First-principles data

Task: estimate the Boltzmann equation in r2SCAN+U result for LiNbO3-type FeScO3 in R3c, rhombohedral (remark: without scattering by spins).
Answer: lattice thermal conductivity anisotropy κ_max/κ_min at 300 K (r2SCAN+U, BTE) 1.01, minimum over directions of the lattice thermal conductivity κ_l at 300 K from Boltzmann transport using r2SCAN with a Hubbard U correction 12.10 W/m-K and r2SCAN+U direction-averaged lattice thermal conductivity κ_L at 300 K 12.2 W/m-K